First-principles data

PBEsol+DMFT gives ErPdAs2 (P4/nmm) (remark: not the ground state) a γ of 5.644 mJ/(mol K²).
r2SCAN predicts that intermetallic La₂RhCuAu (P2₁/m) has an energy above the convex hull of 75 meV per atom, a cohesive energy of 4.75 eV per atom, a density of states at the Fermi level of 0.68 per eV per atom, a bare electronic specific heat coefficient γ of 8.05 mJ/(mol K²), a density ρ of 9.18 g/cm³ and a ΔE_f with SOC of -0.629 eV per atom.
r2SCAN gives Dy₃Au₃Sb₄ (dysprosium gold antimonide) (I4̄3d) a vibrational entropy at 50 K of 79 J/(mol K), a vibrational entropy at 100 K of 199 J/(mol K), a vibrational entropy at 200 K of 354 J/(mol K), a vibrational entropy at 298 K of 450 J/(mol K), a vibrational entropy at 600 K of 623 J/(mol K) and a vibrational entropy at 1000 K of 750 J/(mol K).
r²SCAN, quasi-harmonic to first order, at constant pressure, with the electrons' part, if any gives As1 Ga1 O4 (Cmmm) a heat capacity at constant pressure at room temperature (r2SCAN) of 105.0 J/(mol K). In the lab, As1 Ga1 O4 (P3121) shows a heat capacity of 118.26 J/(mol K) (298 K).
r2SCAN predicts that intermetallic Ca₂Ir₂AlSn₃ (Cm) has an energy above the convex hull of 91 meV per atom, a cohesive energy of 4.64 eV per atom, a density of states at the Fermi level of 0.41 per eV per atom, a bare electronic specific heat coefficient γ of 7.76 mJ/(mol K²), a density ρ of 8.15 g/cm³ and a ΔE_f with SOC of -0.661 eV per atom.
r²SCAN, harmonic, at constant volume gives Sc₂Zr₂Ta₇C₉ (scandium zirconium tantalum carbide) (R3̄m) an isochoric heat capacity at 298 K from r2SCAN harmonic lattice dynamics of 372 J/(mol K).
PET-MAD, harmonic, at constant volume, on a structure that the potential relaxed and DFT didn't gives Ge1 In2 Pt1 S5 (P1̄) a harmonic heat capacity at 298 K by a learned potential of 204.3 J/(mol K).
PBEsol gives In₃GaS₄ (indium gallium sulfide) (Pm) a ⟨ε_∞⟩ of 10.18, a mean linear thermal expansivity at room temperature of 4.599 ×10⁻⁶ K⁻¹, a Grüneisen constant γ at room temperature of 0.203, a C_p(300 K) of 185.04 J/(mol K), an entropy at 298.15 K of 272.48 J/(mol K) and a static refractive index n(0) averaged over directions of 3.191.
PBEsol+DMFT gives the (100) face of intermetallic PdNi₄ (C2/m) (10.8 Å slab) a γ of 141.25 mJ/(mol K²).
r²SCAN+rVV10 predicts that Au₂AlTe₃ (gold aluminum telluride) (Cc) has an energy above the convex hull of 86 meV per atom, a cohesive energy of 3.32 eV per atom, a density of states at the Fermi level of 0.42 per eV per atom, a bare electronic specific heat coefficient γ of 5.94 mJ/(mol K²), a density ρ of 7.52 g/cm³ and a ΔE_f with SOC of -0.164 eV per atom.
PBEsol, harmonic, at constant volume predicts that tetragonal YSi₂ has a PBEsol harmonic phonon heat capacity C_V at 298 K of 66.9 J/(mol K).
PBEsol+DMFT gives VO₂(R) (VO2) (+4.5% shear, axes [001] and [100]) a γ of 20.568 mJ/(mol K²).
r2SCAN gives Al2SbBi (P-4m2) a minimum optical phonon frequency ω_min at the Γ point (imaginary modes negative) of 58.41 cm^-1, a mean linear thermal expansivity at room temperature of 4.951 ×10⁻⁶ K⁻¹, a Grüneisen constant γ at room temperature of 0.603, a C_p(300 K) of 92.04 J/(mol K) and an entropy at 298.15 K of 140.12 J/(mol K).
r2SCAN gives Y8CoAg2 (Cm) an energy above the convex hull of 92 meV per atom, a cohesive energy of 4.00 eV per atom, a density of states at the Fermi level of 0.77 per eV per atom, a bare electronic specific heat coefficient γ of 19.9 mJ/(mol K²) and a density ρ of 5.36 g/cm³.
PBEsol predicts that intermetallic HfPd₂Cu (P4/mmm) has a minimum optical phonon frequency ω_min at the Γ point (imaginary modes negative) of 111.8 cm^-1, a mean linear thermal expansivity at room temperature of 11.67 ×10⁻⁶ K⁻¹, a Grüneisen constant γ at room temperature of 2.337, a C_p(300 K) of 101.24 J/(mol K) and an entropy at 298.15 K of 157.00 J/(mol K).
r2SCAN predicts that CaBe₂As₂ (calcium beryllium arsenide) (P3̄m1) has an isochoric molar heat capacity at 50 K of 18.5 J/(mol K), an isochoric molar heat capacity at 100 K of 52.5 J/(mol K), an isochoric molar heat capacity at 200 K of 91.5 J/(mol K), an isochoric molar heat capacity at 298 K of 107.0 J/(mol K), an isochoric molar heat capacity at 600 K of 120.0 J/(mol K) and an isochoric molar heat capacity at 1000 K of 123.0 J/(mol K).
r2SCAN predicts that VS (vanadium sulfide) (P6̄m2) has an energy above the convex hull of 312 meV per atom, a cohesive energy of 4.82 eV per atom, a density of states at the Fermi level of 0.72 per eV per atom, a bare electronic specific heat coefficient γ of 3.38 mJ/(mol K²) and a density ρ of 5.19 g/cm³. Measurements on VS (phase not stated) find a density of 4.89 g/cm³ (specific gravity).
r2SCAN predicts that Ca4AuGe3 (Pmm2) has an energy above the convex hull of 50 meV per atom, a cohesive energy of 3.66 eV per atom, a density of states at the Fermi level of 0.54 per eV per atom, a bare electronic specific heat coefficient γ of 10.08 mJ/(mol K²), a density ρ of 4.76 g/cm³ and a ΔE_f with SOC of -0.741 eV per atom.
r2SCAN predicts that intermetallic LaRh₂Al₂ (I4/mmm) has an energy above the convex hull of 65 meV per atom, a cohesive energy of 5.32 eV per atom, a density of states at the Fermi level of 0.45 per eV per atom, a bare electronic specific heat coefficient γ of 5.35 mJ/(mol K²) and a density ρ of 6.99 g/cm³.
r2SCAN gives intermetallic Ag₁₅In₄Ga (P4/mmm) an energy above the convex hull of 19 meV per atom, a cohesive energy of 2.80 eV per atom, a density of states at the Fermi level of 0.27 per eV per atom, a bare electronic specific heat coefficient γ of 12.6 mJ/(mol K²) and a density ρ of 9.86 g/cm³.
r2SCAN predicts that Bi₁₂TiO₂₀ (bismuth titanium oxide) (I23) has a mass density at room temperature of 8.80 g/cm³, a static-lattice bulk modulus of 62 GPa, a bulk modulus of elasticity at 0 K of 60 GPa, a bulk modulus of elasticity at room temperature of 57 GPa, a Cp at room temperature of 710 J/(mol K) and a specific heat c at room temperature of 0.246 J/g·K. Experiment gives it a density of 9074 kg/m³.
r2SCAN gives Sc2Ni2Sn (P4/mbm) an energy above the convex hull of 12 meV per atom, a cohesive energy of 4.72 eV per atom, a density of states at the Fermi level of 0.70 per eV per atom, a bare electronic specific heat coefficient γ of 8.25 mJ/(mol K²), a density ρ of 6.44 g/cm³ and a ΔE_f with SOC of -0.594 eV per atom.
r²SCAN+rVV10 predicts that amorphous S-Te-Ge (42 at.% Te and 8 at.% Ge, balance S) (remark: a learned potential made the glass) has a lattice vibrational entropy at room temperature of 4.82 k_B per atom and a phonon zero-point energy of 30.7 meV per atom.
r2SCAN gives Pb₂CdOsO₆ (lead cadmium osmium oxide) (P2₁/c) an energy above the convex hull of 0.0 meV per atom, a cohesive energy of 4.41 eV per atom, a density of states at the Fermi level of 0.19 per eV per atom, a bare electronic specific heat coefficient γ of 4.4 mJ/(mol K²), a density ρ of 9.86 g/cm³ and a ΔE_f with SOC of -1.163 eV per atom.
self-consistent phonons (a learned potential corrected by r²SCAN, on DFT's structure as the potential relaxed it when warm) predicts that BaZn₂O₃ (barium zinc oxide) (Cmc2₁) (temperature: 600) has a SCPH phonon entropy S_ph(600 K) from an ML potential with an r²SCAN correction of 252.0 J/(mol K) and an anharmonicity score at 600 K for classical nuclei from SCPH with an r²SCAN-corrected ML potential of 0.35.
r2SCAN gives Pd₁₂Cu₆Se (palladium copper selenide) (R3̄) an energy above the convex hull of 60 meV per atom, a cohesive energy of 4.02 eV per atom, a density of states at the Fermi level of 0.83 per eV per atom, a bare electronic specific heat coefficient γ of 37.4 mJ/(mol K²) and a density ρ of 10.79 g/cm³.
PBEsol+DMFT gives intermetallic Pt₃PdCo₄ (P4mm) a γ of 157.36 mJ/(mol K²).
r²SCAN+rVV10 gives Al1 Ge1 Se1 (R3̄m) a vibrational entropy at 50 K of 11.4 J/(mol K), a vibrational entropy at 100 K of 31.5 J/(mol K), a vibrational entropy at 200 K of 66.6 J/(mol K), a vibrational entropy at 298 K of 92.1 J/(mol K), a vibrational entropy at 600 K of 141.6 J/(mol K) and a vibrational entropy at 1000 K of 179.1 J/(mol K).
r2SCAN gives intermetallic BaMg₂In₃ (P6₃/mmc) an energy above the convex hull of 120 meV per atom, a cohesive energy of 2.41 eV per atom, a density of states at the Fermi level of 0.54 per eV per atom, a bare electronic specific heat coefficient γ of 7.56 mJ/(mol K²) and a density ρ of 5.02 g/cm³.
r²SCAN+rVV10 gives Rb₄TlBr₆ (rubidium thallium bromide) (P4/mnc) an energy above the convex hull of 29 meV per atom, a cohesive energy of 2.95 eV per atom, a density of states at the Fermi level of 0.13 per eV per atom, a bare electronic specific heat coefficient γ of 3.5 mJ/(mol K²), a density ρ of 4.50 g/cm³ and a ΔE_f with SOC of -1.618 eV per atom.
PBEsol+DMFT predicts that YCoBi2 (P4/nmm) has a γ of 23.312 mJ/(mol K²).
r2SCAN predicts that Sr₂LaSi₆ (strontium lanthanum silicide) (P6/mmm) has an energy above the convex hull of 62 meV per atom, a cohesive energy of 4.41 eV per atom, a density of states at the Fermi level of 0.53 per eV per atom, a bare electronic specific heat coefficient γ of 11.25 mJ/(mol K²) and a density ρ of 3.98 g/cm³.